DFT results

| Formula | Symmetry | System | Method | Cell volume per atom [Å³ per atom] |
|---|---|---|---|---|
| CaZnV2O6 | P-1 | - | r2SCAN+U | 13 |
| Ba4SrCa4 | I4/mmm | - | DFT (r2SCAN) | 55 |
| PdGe3P2 | P1 | - | HISS | 18 |
| La2Pd4AsP3 | #115 | - | DFT (r2SCAN) | 18 |
| AlSi4C4N | #31 | - | DFT (r2SCAN) | 10 |
| Na4Er3YSe8 | R-3m | - | r2SCAN+rVV10 | 25 |
| YIrGa3 | #11 | - | DFT (r2SCAN) | 18 |
| V2ReS6 | #8 | +0.75% uniaxial strain along [010] | rVV10 | 18 |
| MgZrPd2 | #123 | - | DFT-PBEsol | 17 |
| RaPt | P63/mmc | - | DFT (r2SCAN) | 32 |
| NbV7Ru4 | #8 | - | MACE-MPA-0 (machine-learned potential) | 14 |
| Hf5C4O | #71 | - | DFT-PBEsol | 12 |